Sr4Tl3Pb in I4/mmm was studied in DFT (r2SCAN), where its V/N equals 34.0 Å³/atom.

Within DFT (r2SCAN), In3 Rh2 Ti3 in No. 189 is found to have an a-axis resistivity at 300 K of 96 μΩ-cm and a c-axis resistivity at 300 K of 29 μΩ-cm.

Within DFT (r2SCAN), Hf2 Ir1 Pd1 in No. 63 is found to have a ΔEf of -0.88 eV atom⁻¹.

Within r2SCAN+U, CoPtF6 in R-3 is found to have a modulus of rigidity (G) of 26.8 GPa, a Young's modulus of 66.4 GPa, a negative ratio of transverse to axial strain of 0.24, a theoretical density of 6.20 g/cc, a bulk modulus of 39.6 GPa and a universal anisotropy of 3.1. Experimentally, CoPtF6 (R-3) has a density of 6.09 g/cm³ (LiSbF6 type, powder).

Within r2SCAN with HSE06 band edges, Al_Zr in Nb2 O8 Zn1 Zr1 in No. 3 (in the growth that favours it most) (remark: further charges may be stable) is found to have a ΔEf(q = +1) with the Fermi energy at the VBM of 1.38 eV and a ΔEf(q = -1) with the Fermi energy at the VBM of 2.79 eV.

N_S in rhombohedral MoS₂ (site 3a at 0 0 0.25) was studied in r2SCAN+rVV10 with HSE06 band edges, where its number of singly occupied orbitals in the 0 charge state equals 1 and its number of singly occupied orbitals in the -1 charge state equals 0.00.

La2NHTe in I-4m2 was studied in DFT (r2SCAN), where its La 5d orbital occupancy per atom equals 1.7, its occupied La 5d band centre relative to the VBM equals -2.27 eV, its La 4f orbital occupancy per atom equals 0.2, its occupied La 4f band centre relative to the VBM equals -1.20 eV, its N 2p orbital occupancy per atom equals 3.9 and its occupied N 2p band centre relative to the VBM equals -1.16 eV.

Within DFT (PBEsol), Au3 Na1 Se4 Zr1 in No. 215 (remark: without LO-TO splitting) is found to have a highest Γ-point phonon frequency of 273 cm-1.